## TaCo₅Al₄ (space group P4/mmm)
r2SCAN results
cell volume V: 117.5 Å³
number of formula units Z: 1

## Pb₂SSe (space group C2/m)
PBEsol results
cell volume: 430.7 Å³
number of formula units Z: 4

## PbWTe3 (space group P-1)
LDA results
volume of the unit cell: 551.8 Å³
number of formula units Z: 4
volume per atom: 27.59 Å³

## α-quartz silica (space group P3₂21)
PBE results
unit cell volume: 114.8 Å³
number of atoms in the cell: 9

## Sc₄RhCu₂Ga (space group R3̄m)
r2SCAN results
unit cell volume (hexagonal axes, Z = 3): 415.7 Å³
volume per atom: 17.32 Å³

## thortveitite (Sc2Si2O7) (space group C2/m)
PBEsol results
unit-cell volume (Z = 2): 253.0 Å³

## Ta (tantalum) (space group Im3̄m)
r2SCAN results
unit cell volume (2 atoms): 36.35 Å³

## NaSrI₃ (space group P6̄)
r²SCAN+rVV10 results
unit cell volume: 213.4 Å³
number of formula units Z: 1

## MoPtSe₂Te₂ (space group Cm)
rev-vdW-DF2 results
cell volume V (12 atoms): 274.9 Å³

## Ba₃Cu₂S₂F₄ (space group Fmmm)
r2SCAN results
cell volume: 906.4 Å³
number of formula units Z: 4
volume per atom: 20.60 Å³

## KUS2 (space group R-3m)
r²SCANh results
volume of the unit cell (hexagonal axes, Z = 3): 336.8 Å³
volume per atom: 28.07 Å³

## PrZnSbO (space group P4/nmm)
HSE06 results
conventional cell volume (8 atoms): 169.8 Å³

## TiMnIrNi (space group P4₂/mmc)
r2SCAN results
cell volume V: 108.2 Å³
number of formula units Z: 2
volume per atom: 13.53 Å³

## Re₂S₃Se (space group P3m1)
optB88-vdW results
volume of the conventional unit cell: 112.4 Å³
number of formula units Z: 1

## V₈Rh (space group I4/mmm)
PET-OMat-S (machine-learned potential) results
cell volume (18 atoms): 241.9 Å³

## CaInVF₆ (space group P312)
PBEsol results
unit cell volume (9 atoms): 156.5 Å³